Task: estimate the DFT-HSE06 result for MoY₃O₆ in No. 148.
Answer: cutoff MFP giving half of the total lattice thermal conductivity at 300 K by the BTE with the HSE06 hybrid functional 108.4 nm and four-phonon scattering fraction for heat-carrying phonons at 300 K (BTE, HSE06) 2.0 %